First-principles data

1. Sc3Zr [P63/mmc]: DFT (PBEsol) unit cell volume (Z = 2) 185.0 Å³
2. SnGeO4 [Cmmm]: DFT (PBE) unit cell volume 133.7 Å³, number of formula units Z 2